{"formula": "YNi4Ga8", "sg": "I4/mmm", "xc": "r2SCAN", "DOS at EF [per eV per atom]": 0.32}
{"formula": "triclinic Co4(HPO2Cl)(H2PO2)3Cl4·4H2O", "sg": "P1, triclinic", "xc": "r2SCAN+U+rVV10", "largest atomic magnetic moment [Bohr magnetons]": 2.62, "μ0M [T]": 0.00, "magnetic energy difference ΔE = E_other − EFM (lowest-energy other order) [meV per magnetic atom]": -3}
{"formula": "triclinic manganese indium fluoride (MnIn2F6)", "sg": "P-1, triclinic", "xc": "r2SCAN+U", "remark": "without LO-TO splitting", "maximum zone-center phonon frequency (no LO-TO splitting) [cm⁻¹]": 475}
{"formula": "monoclinic La2O2(SO4) (lanthanum oxysulfate)", "sg": "C2/c, monoclinic", "case": "H interstitial (H_i)", "xc": "HSE06", "ε(+1/-1) − Ev [eV]": 4.48, "Ec − ε(+1/-1) [eV]": 2.31}
{"formula": "Ba3Ta2O8", "sg": "R-3m", "xc": "r2SCAN", "percent change in lattice parameter a per 1% change in volume": 0.46, "percentage lattice strain Δc/c at 1% volume dilatation": 0.08}
{"formula": "Y2Co3Al", "sg": "P63/mmc", "xc": "r2SCAN", "ΔEf [eV atom⁻¹]": -0.22}
{"formula": "monoclinic Hf-Co-In-Ga compound Hf4Co2In3Ga2", "sg": "P2/m, monoclinic", "xc": "r2SCAN", "N(EF) with SOC [per eV per atom]": 0.32}
{"formula": "Cu4NiCd", "sg": "P4/mmm", "xc": "MS-B86bl", "N(E) within ~0.2 eV of EF [states/eV per atom]": 0.359}